Computed values

formula  symmetry  method  remark  result
Ge₂SiF₈  C2/m, no. 12  r2SCAN+rVV10  -  energy above the convex hull 30 meV/atom; cohesive energy 4.55 eV/atom; ρ 3.67 g/cm^3
C11H11NO2  P21/m  r2SCAN+rVV10  -  energy above the convex hull 237 meV/atom; cohesive energy 4.97 eV/atom; ρ 1.41 g/cm^3
Ra2UPuO6  Fm-3m  r2SCAN+U  -  energy above the convex hull 0.0 meV/atom; ρ 9.56 g/cm^3
K₃PbMn₂Cl₉  P3̄m1, no. 164  r2SCAN+U+rVV10  -  energy above the convex hull 69 meV/atom; ρ 2.95 g/cm^3; spin-orbit-corrected formation energy per atom -1.771 eV/atom
Gd₂CoZnAs₂O₂  P4̄m2, no. 115  r²SCAN  -  energy above the convex hull 51 meV/atom; cohesive energy 5.12 eV/atom; ρ 7.53 g/cm^3
Ba4Y2Cu6O13  Fmmm  r2SCAN+U  -  energy above the convex hull 12 meV/atom; ρ 6.18 g/cm^3
Na₂CuScF₇  Pnma, no. 62  r²SCAN  -  energy above the convex hull 13 meV/atom; cohesive energy 4.62 eV/atom; ρ 3.46 g/cm^3
CsPaF₆  R3̄, no. 148  r²SCAN  -  energy above the convex hull 35 meV/atom; cohesive energy 5.41 eV/atom; ρ 5.14 g/cm^3; spin-orbit-corrected formation energy per atom -3.884 eV/atom
BaCaMgF6  P-31c  r²SCAN  -  energy above the convex hull 76 meV/atom; cohesive energy 5.25 eV/atom; ρ 3.50 g/cm^3
LiPuO₂(AsO₄)  P1̄, no. 2  r²SCAN  -  energy above the convex hull 0.0 meV/atom; cohesive energy 4.93 eV/atom; ρ 5.49 g/cm^3; spin-orbit-corrected formation energy per atom -2.213 eV/atom
Hf2Pt2AlBi  I-42d  r²SCAN  -  energy above the convex hull 0.0 meV/atom; cohesive energy 5.96 eV/atom; ρ 12.88 g/cm^3; spin-orbit-corrected formation energy per atom -0.944 eV/atom
Rb3CuCd2F9  C2/m  r2SCAN+U  -  energy above the convex hull 7 meV/atom; ρ 4.98 g/cm^3
CuNiGaF₆  P3̄1c, no. 163  r2SCAN+U  -  energy above the convex hull 117 meV/atom; ρ 4.78 g/cm^3
Pr2TeS2  P-3m1  r2SCAN+rVV10  4f levels left out  energy above the convex hull 0.0 meV/atom; ρ 5.35 g/cm^3; spin-orbit-corrected formation energy per atom -2.177 eV/atom
Li2CaUSe4  P2/m  r²SCAN  -  energy above the convex hull 17 meV/atom; cohesive energy 4.31 eV/atom; ρ 5.29 g/cm^3
RbSnF₃  Pmmn, no. 59  r2SCAN+rVV10  -  energy above the convex hull 17 meV/atom; cohesive energy 4.12 eV/atom; ρ 4.19 g/cm^3; spin-orbit-corrected formation energy per atom -2.723 eV/atom
CuNiF5  P-1  r2SCAN+U  -  energy above the convex hull 102 meV/atom; ρ 4.21 g/cm^3
Ba₄MnSn₃O₁₂  Im3̄m, no. 229  r2SCAN+U  -  energy above the convex hull 41 meV/atom; ρ 7.06 g/cm^3; spin-orbit-corrected formation energy per atom -2.503 eV/atom
ordered Rb₀.₂₅K₀.₅Na₀.₂₅H  Cmcm, no. 63  r²SCAN  -  energy above the convex hull 33 meV/atom; cohesive energy 1.86 eV/atom; ρ 1.75 g/cm^3
BaScIO₆  P312, no. 149  r²SCAN  -  energy above the convex hull 0.0 meV/atom; cohesive energy 4.80 eV/atom; ρ 4.73 g/cm^3; spin-orbit-corrected formation energy per atom -2.078 eV/atom
Rb2CuSbCl6  Fm-3m  r2SCAN+rVV10  -  energy above the convex hull 19 meV/atom; cohesive energy 3.16 eV/atom; ρ 3.54 g/cm^3; spin-orbit-corrected formation energy per atom -1.506 eV/atom
CsPaCl₆  F4̄3m, no. 216  r2SCAN+rVV10  -  energy above the convex hull 36 meV/atom; cohesive energy 4.22 eV/atom; ρ 3.39 g/cm^3; spin-orbit-corrected formation energy per atom -2.295 eV/atom
KTl₂PaBr₈  P2/m, no. 10  r2SCAN+rVV10  -  energy above the convex hull 63 meV/atom; cohesive energy 3.42 eV/atom; ρ 4.59 g/cm^3; spin-orbit-corrected formation energy per atom -1.368 eV/atom
CdBeO₂  I4̄2d, no. 122  r²SCAN  -  energy above the convex hull 108 meV/atom; cohesive energy 4.65 eV/atom; ρ 6.15 g/cm^3